crystal, symmetry, system, theory, median speed (heat carriers along the worst direction) [km/s], median lifetime (heat carriers along the worst direction) [ps]
BaAlGeF, P4/nmm, at 600 K, r²SCAN, 1.7, 11